[r²SCAN] non-crystalline Zr–Au–Cu (71 at.% Zr, 19 at.% Au and 10 at.% Cu) (remark: a learned potential made the glass): lattice vibrational entropy at 300 K = 4.88 k_B per atom, zero-point energy = 23.5 meV atom⁻¹
[PBEsol+DMFT] BaCuSeO₆ (P312): electronic specific heat coefficient = 10.737 mJ/(mol K²)
[r²SCAN] Sc₂Co₅Zn₅ (Pmmm): energy above the convex hull = 94 meV atom⁻¹, cohesive energy Ec = 3.38 eV per atom, density of states at the Fermi energy = 0.50 per eV per atom, Sommerfeld constant without mass enhancement = 14.2 mJ/(mol K²), density = 6.95 g cm⁻³
[PBEsol+DMFT] Co₄Pd (Immm): electronic specific heat coefficient = 86.45 mJ/(mol K²)
[r²SCAN+U] Ag3Ni2PtO6 (C2/m): energy above the convex hull = 0.0 meV atom⁻¹, density of states at the Fermi energy = 0.44 per eV per atom, Sommerfeld constant without mass enhancement = 12.4 mJ/(mol K²), density = 8.23 g cm⁻³, E_form (SOC) = -0.777 eV per atom
[r²SCAN+rVV10] CsHg₅Cl₁₁ (C2/m): Cv(50 K) = 221 J/(mol K), Cv(100 K) = 316 J/(mol K), Cv(200 K) = 384 J/(mol K), Cv(298 K) = 405 J/(mol K), Cv(600 K) = 418 J/(mol K), Cv(1000 K) = 422 J/(mol K)
[r²SCAN] Y₁₂Rh₆Bi (Im3̄): energy above the convex hull = 68 meV atom⁻¹, cohesive energy Ec = 5.12 eV per atom, density of states at the Fermi energy = 0.74 per eV per atom, Sommerfeld constant without mass enhancement = 32.9 mJ/(mol K²), density = 6.40 g cm⁻³, E_form (SOC) = -0.674 eV per atom
[r²SCAN, harmonic] Sc₄Rh₃Ir (Im3̄m): edge wavenumber ratio ν_high/ν_low for the first gap in the r2SCAN lattice vibration spectrum (1 in the absence of a gap) = 1, phonon zero-point energy computed with the r2SCAN functional = 33.3 meV atom⁻¹, phonon entropy at 298 K calculated with r2SCAN = 250.4 J/(mol K)
[r²SCAN] Sr₃Cu₂Al₂ (Pbcm): energy above the convex hull = 83 meV atom⁻¹, cohesive energy Ec = 3.05 eV per atom, density of states at the Fermi energy = 0.56 per eV per atom, Sommerfeld constant without mass enhancement = 9.31 mJ/(mol K²), density = 4.01 g cm⁻³
[r²SCAN+rVV10] yttrium-oxygen glass (40 at.% Y and 60 at.% O) (remark: a learned potential made the glass): lattice vibrational entropy at 300 K = 2.60 k_B per atom, zero-point energy = 58.0 meV atom⁻¹
[r²SCAN] YSc₃Pd₂ (Pmc2₁): energy above the convex hull = 17 meV atom⁻¹, cohesive energy Ec = 4.71 eV per atom, density of states at the Fermi energy = 1.05 per eV per atom, Sommerfeld constant without mass enhancement = 14.76 mJ/(mol K²), density = 5.57 g cm⁻³
[r²SCAN] La₂NiRh₃Ga₄ (P4̄m2): energy above the convex hull = 40 meV atom⁻¹, cohesive energy Ec = 4.80 eV per atom, density of states at the Fermi energy = 0.60 per eV per atom, Sommerfeld constant without mass enhancement = 14.2 mJ/(mol K²), density = 8.29 g cm⁻³